First-principles data

At the r2SCAN+D3(BJ) level, aluminum phosphide in Pa-3, No. 205 (on the lattice of AlAs) shows a shear modulus (VRH average) of 52.91 GPa, an isotropic Young's modulus in the Voigt–Reuss–Hill (VRH) scheme of 119.4 GPa, a second-order elastic constant C11 of 123.5 GPa, a second-order elastic constant C12 of 18.50 GPa and a second-order elastic constant C44 of 53.19 GPa.
According to DFT-r2SCAN, LuYRh2 in P4/mmm, No. 123 has a twice the first moment of the Eliashberg function α²F(ω) of 16 meV² and a r2SCAN logarithmically averaged phonon energy ħω_log of 11.4 meV.
According to r2SCAN+D4, BiZnAsBr2 in Pm, No. 6 has a magnetic moment of 0.00 Bohr magnetons per atom.
At the DFT-PBE level, gadolinium oxide in Fddd, No. 70 shows a formation energy per atom of -3.27 eV atom⁻¹. When Gd2O3 (Ia-3) is measured, the formation enthalpy is -1819.6 kJ/mol (298.15 K).
According to PET-OMat-S (machine-learned potential), B2NAs in P-4m2, No. 115 (at 6 GPa) has an average volume per atom of 9.4 Å^3/atom.
At the r2SCAN+D4 level, IrPtB in P-3m1 shows an average volume per atom of 12.1 Å^3/atom.
According to DFT-PBEsol, B3 beryllium sulfide has an average volume per atom of 14.2 Å^3/atom.
According to DFT-r2SCAN, Zr6TcPb2 in P-62m, No. 189 has a formation energy per atom of -0.30 eV atom⁻¹.
According to MS2, fluorite cadmium fluoride (+1.6% biaxial strain in the (001) plane) (remark: doubtful) has a harmonic mean of the directional hole effective masses of 2.721 m0.
At the r2SCAN+rVV10 level, Mg3InS4 in P4/mmm, No. 123 shows a magnetic moment of 0.00 Bohr magnetons per atom.
At the DFT-r2SCAN level, Sr4ZrTi3O12 in Pmmm (+0.5% biaxial strain in the (010) plane) (remark: doubtful) shows a harmonic mean of the directional hole effective masses of 1.268 m0.
At the Stillinger-Weber (force field) level, zinc-blende ZnS in F-43m (-2.4% uniaxial strain along [111], other dimensions held) shows a strain energy of 4.814 meV/atom and an applied uniaxial stress (σ > 0 for tension) of -3.647 GPa.
At the DFT-r2SCAN level, PrRhGe in P4/nmm, No. 129 (remark: 4f moments left out) shows a maximum local moment m_max of 0.07 Bohr magnetons, a saturation magnetic polarisation J_s of 0.04 T, a Fermi-level spin polarization magnitude of 46 % and an energy gain of the FM state over the most stable alternative spin configuration of 13 meV per magnetic atom.
At the DFT-r2SCAN level, BaLaNiRuO6 in F-43m, No. 216 shows a calculated band gap of 1.23 eV.
According to DFT-PBE, BAl2As2Sb in I-4m2 has a calculated direct gap E_g,dir of 0.294 eV.
According to r2SCAN+U, HeMn2F6 in C2, No. 5 has a maximum local moment m_max of 3.32 Bohr magnetons, a saturation magnetic polarisation J_s of 0.81 T, a Fermi-level spin polarization magnitude of 100 % and an energy gain of the FM state over the most stable alternative spin configuration of 12.6 meV per magnetic atom.